Simulation summary

With DFT-LDA, we obtain for InAl2PAs2 (space group I-4m2) a hole mass (harmonic mean over directions) of 0.203 m_e, a shear modulus (Hill average) of 38.41 GPa, a Young's modulus (Hill average) of 98.15 GPa, an elastic constant C11 of 134.0 GPa and an elastic constant C12 of 32.34 GPa.

Calculations on cubic mercuric fluoride (at 3 GPa) with DFT (PBE) yield a hole mass (harmonic mean over directions) of 2.607 m_e.

With GFN1-xTB (tight binding), we obtain for GeSi4C5 (space group I-4) (on the lattice of SnSi4C5) a hole mass (harmonic mean over directions) of 0.699 m_e.

Experimentally, CdTe (zincblende, F-43m) has a hole mass of 0.63 m_e (300 K). With DFT-LDA, we obtain for wurtzite cadmium telluride a hole mass (harmonic mean over directions) of 0.146 m_e.

Calculations on YScGa4N6 (space group Cm) (-0.8% biaxial strain in the (100) plane) with DFT-LDA (remark: doubtful) yield a hole mass (harmonic mean over directions) of 2.238 m_e.

With rVV10, we obtain for B2NP (space group I-42d, tetragonal) (under biaxial strain of +1.5% in the (110) plane, other dimensions fixed) a hole mass (harmonic mean over directions) of 0.698 m_e.

Calculations on CdZrO2Br2 (space group P4mm, tetragonal) (at 4 GPa) with r2SCAN+rVV10 yield a hole mass (harmonic mean over directions) of 1.548 m_e.

Calculations on the strontium magnesium antimonide SrMg2Sb2 (space group P-3m1, trigonal) (lattice parameters set to CaMg2Sb2 values) with rev-vdW-DF2 yield a hole mass (harmonic mean over directions) of 0.201 m_e.